triclinic Tl<sub>2</sub>UO<sub>2</sub>(PO<sub>4</sub>)<sub>2</sub> [P-1, no. 2] by r2SCAN => net moment 0.00 μB/formula unit
rhombohedral Li<sub>2</sub>Ca<sub>2</sub>Se<sub>3</sub> [R-3m, no. 166] by HSE06+D3 => net moment 0.00 μB/formula unit
monoclinic RbB<sub>2</sub>F<sub>7</sub> [P2/c, no. 13] by r2SCAN+rVV10 => net moment 0.00 μB/formula unit
hexagonal CaTl<sub>2</sub>P<sub>2</sub> [P6<sub>3</sub>/mmc, no. 194] by r2SCAN => net moment 0.00 μB/formula unit
trigonal CaTlFeF<sub>6</sub> [P-31c, no. 163] by PBE+U (remark: another spin order may be lower) => net moment 5.00 μB/formula unit
tetragonal Ca<sub>5</sub>Zn<sub>3</sub> [I4/mcm, no. 140] by r2SCAN (remark: the magnetic order is undecided) => net moment 0.4 μB/formula unit
melilite-type Na<sub>2</sub>ZnV<sub>2</sub>O<sub>7</sub> by r2SCAN+rVV10 => net moment 0.00 μB/formula unit
orthorhombic BaSrCaFeO<sub>5</sub> [Imm2, no. 44] by PBEsol (remark: doubtful: the k-mesh, or the interpolation on it, may be too coarse; another spin order may be lower) => net moment 2.75 μB/formula unit
monoclinic CoV<sub>2</sub>O<sub>6</sub> [P2<sub>1</sub>/c, no. 14] by r2SCAN+U => net moment 0.00 μB/formula unit
PtNi3 [I4/mmm] by PBEsol+SOC => net moment 2.30 μB/formula unit
monoclinic ScOF [P21/c] by r2SCAN => net moment 0.00 μB/formula unit
tetragonal InPS<sub>4</sub> [I-4, no. 82] by HSEsol => net moment 0.00 μB/formula unit
trigonal Au<sub>2</sub>Zn [P-3m1, no. 164] by r2SCAN => net moment 0.00 μB/formula unit
orthorhombic BaTiMnSb<sub>2</sub>O [Pmmm, no. 47] by BEEF-vdW (remark: another spin order may be lower) => net moment 3.29 μB/formula unit
hexagonal FeGe by PBEsol (remark: other calculations of this phase find no net moment) => net moment 1.28 μB/formula unit
BeGaBO4 [R-3] by r2SCAN => net moment 0.00 μB/formula unit
cubic Sr<sub>2</sub>ZrSiO<sub>6</sub> [Fm-3m, no. 225] by r2SCAN => net moment 0.00 μB/formula unit
Fe7GaAl4 [P-3m1] by r2SCAN => net moment 16.69 μB/formula unit
cubic Ni<sub>3</sub>AuC [Pm-3m, no. 221] by r2SCAN+rVV10 => net moment 0.96 μB/formula unit
MnRuNiAl [F-43m] by HSE06 => net moment 4.53 μB/formula unit
MoO2F [Cm] by r2SCAN+U => net moment 0.00 μB/formula unit
orthorhombic RhFe<sub>3</sub> [Pmmn, no. 59] by PBEsol+SOC (remark: doubtful) => net moment 0.00 μB/formula unit
triclinic K<sub>2</sub>Pd<sub>3</sub>F<sub>12</sub> [P-1, no. 2] by r2SCAN => net moment 0.00 μB/formula unit
CrNbO4 [Imm2] by PBEsol (remark: another spin order may be lower) => net moment 3.00 μB/formula unit